DFT results

HSE06 gives Y(HSeO$_{3}$)(SeO$_{3}$)·2H$_{2}$O [P2$_{1}$2$_{1}$2$_{1}$] a calculated band gap of 6.14 eV.